DFT results

Ca5Tm10H4O10F16 (P-3m1) | r2SCAN meta-GGA | highest zone-centre line's slope with pressure 29.06 cm⁻¹ per GPa | highest zone-centre line's Grüneisen parameter 2.93 | slope with pressure of the highest Raman-active line 29.06 cm⁻¹ per GPa | least Grüneisen parameter of a zone-centre line above 50 cm⁻¹ 0.41 | bulk modulus under hydrostatic pressure 105 GPa | highest vibration at Γ, without the longitudinal shift 1038 cm⁻¹